Computed values

* cubic Ni2Zn20Zr (Fd-3m), dilute S solute: DFT-r2SCAN (remark: it replaces Zn) heat of solution at saturation 2.19 eV, change of volume 7.6 Å³ per solute atom
* V5S4 (I4/m), dilute Mn solute: DFT-r2SCAN (remark: it replaces V) heat of solution at saturation 0.97 eV, change of volume 2.9 Å³ per solute atom, solute moment 3.4 μB
* tetragonal C2SiV5 (I4/mcm), dilute O_C: DFT-r2SCAN heat of solution at saturation 1.69 eV, change of volume 0.3 Å³ per solute atom